- hexagonal PrP3O9·3H2O (P-6): DFT-r2SCAN position of the strongest Raman peak 3683 cm-1, percent area of the most intense Raman band 14, scattering efficiency per unit path length and solid angle of the strongest Raman peak 41 ×10⁻⁹ per cm per sr, sum of the scattering efficiencies of all Raman lines 300 ×10⁻⁹ per cm per sr, average electronic dielectric constant 2.52
- tetragonal BaSr3Bi2O (I4mm): r2SCAN+rVV10 and r2SCAN position of the strongest Raman peak 75 cm-1, percent area of the most intense Raman band 28, scattering efficiency per unit path length and solid angle of the strongest Raman peak 650 ×10⁻⁹ per cm per sr, sum of the scattering efficiencies of all Raman lines 2300 ×10⁻⁹ per cm per sr, average electronic dielectric constant 8.24
- tetragonal AgCuAl2S4 (I-42m): DFT-r2SCAN position of the strongest Raman peak 331 cm-1, percent area of the most intense Raman band 50, scattering efficiency per unit path length and solid angle of the strongest Raman peak 710 ×10⁻⁹ per cm per sr, sum of the scattering efficiencies of all Raman lines 1400 ×10⁻⁹ per cm per sr, average electronic dielectric constant 5.64
- double perovskite lanthanum zinc titanate: DFT-r2SCAN position of the strongest Raman peak 700 cm-1, percent area of the most intense Raman band 20, scattering efficiency per unit path length and solid angle of the strongest Raman peak 170 ×10⁻⁹ per cm per sr, sum of the scattering efficiencies of all Raman lines 870 ×10⁻⁹ per cm per sr, average electronic dielectric constant 5.13